DFT results

Task: estimate the r²SCAN result for Mn 2p core-level photoemission in BaMn₂(P₂O₇)₂ (space group No. 2) (reference: ferromagnetic MnP, in space group 62).
Answer: ΔBE (initial-state contribution) -0.20 eV

Task: estimate the r²SCAN result for Mn 2p core-level photoemission in RbMn(CN)₃ (space group No. 14) (reference: ferromagnetic MnP, in space group 62).
Answer: ΔBE (initial-state contribution) -0.97 eV

Task: estimate the r²SCAN result for La 3d core-level photoemission in La₂Ni₂In intermetallic (space group No. 127) (reference: fcc lanthanum, in space group 225).
Answer: ΔBE (initial-state contribution) -0.74 eV

Task: estimate the r²SCAN result for La 3d core-level photoemission in lanthanum titanium oxide (La₂TiO₅) (space group No. 62) (reference: fcc lanthanum, in space group 225).
Answer: ΔBE (initial-state contribution) -3.75 eV